MgTeO4 (space group P2_1/c, No. 14), temperature: 900, bands: hse06, carriers: holes, doping: 19 / AMSET without the carriers' screening of phonons (r²SCAN's bands fitted to HSE06's, with spin-orbit coupling) / thermoelectric power from AMSET for 10¹⁹ holes/cm³ at 900 K 511 μV/K / AMSET-calculated p-type power factor maximized over carrier concentration at 900 K 2.0 μW/(cm K²) / peak thermoelectric power factor (PF) for holes along the most favorable axis calculated with AMSET at 900 K 3.8 μW/(cm K²) / AMSET p-type PF_best/PF_worst at 900 K and the optimal doping for the best axis 4.6 / ZT_max (p-type, T = 900 K, κph assumed) 0.16